First-principles data

With r2SCAN+rVV10, we obtain for AcI<sub>2</sub>Br (Cmcm) an average Ac Bader charge of 2.08 e, an average I Bader charge of -0.68 e and an average Br Bader charge of -0.73 e.